Simulation summary

[HSE06] MnTiGeO6 [P42nm, #102]: calculated E_g (direct) = 2.26 eV
[r2SCAN+U] V2OF5 [P1, #1]: calculated E_g (direct) = 1.41 eV
[r2SCAN+rVV10] AgAmBr6 [C2/m, #12]: calculated E_g (direct) = 0.13 eV, calculated band gap including spin-orbit coupling = 0.11 eV
[HSE06] In2GaI3 [Immm, #71]: calculated E_g (direct) = 1.57 eV, calculated band gap including spin-orbit coupling = 1.45 eV, calculated lowest direct energy gap with spin–orbit effects = 1.51 eV